elpasolite Cs$_{2}$NaScF$_{6}$
functional: GGA-PBEsol
mean atomic volume: 17 Å³/atom